Task: estimate the DFT-r2SCAN result for TlAlGeSiO₆ (space group I4₁/a).
Answer: volume of the conventional unit cell 2523 Å³, number of atoms in the cell 160 and volume per atom 15.77 Å³

Task: estimate the DFT-PBEsol result for GeSi₂N₄ (space group P2₁/m).
Answer: volume of the conventional unit cell 156.8 Å³ and number of formula units Z 2

Task: estimate the optPBE-vdW result for GaScSeTe2 (space group R-3m).
Answer: unit cell volume (hexagonal axes, Z = 6) 841.6 Å³

Q: What does PET-MAD-S 1.6 (machine-learned potential) give for Fr₂AgBiBr₂Cl₄ (space group I4/mmm)?
A: The unit cell volume (20 atoms) is 663.1 Å³ and the volume per atom is 33.15 Å³.

Q: What does PET-MAD-S 1.6 (machine-learned potential) give for AuAgCu₂ (space group I4/mmm)?
A: The unit cell volume (Z = 2) is 116.0 Å³.

Q: What does r2SCAN+U give for Mg₄NiO₅ (space group I4/mmm)?
A: The cell volume is 185.4 Å³ and the number of atoms in the cell is 20.

Q: What does DFT-r2SCAN give for Sc₂TiN₃ (space group P4/nmm)?
A: The cell volume (Z = 2) is 128.4 Å³.

Q: What does DFT-PBEsol give for CdHg₄S₅ (space group I-4m2)?
A: The cell volume is 506.8 Å³, the number of formula units Z is 2 and the volume per atom is 25.34 Å³.

Task: estimate the DFT-r2SCAN result for Cu₂SiS₃ (space group Cmc2₁).
Answer: cell volume (24 atoms) 418.8 Å³ and volume per atom 17.45 Å³

Task: estimate the DFT-PBEsol result for VOF (space group P2₁/c).
Answer: volume of the conventional unit cell 120.0 Å³ and number of atoms in the cell 12

Q: What does DFT-r2SCAN give for Sr₂MnN₂ (space group C2/m)?
A: The cell volume (20 atoms) is 364.0 Å³ and the volume per atom is 18.20 Å³.

Q: What does r2SCAN+rVV10 give for In₁₅Bi₄Sb (space group P4/mmm)?
A: The unit cell volume is 549.0 Å³ and the number of formula units Z is 1.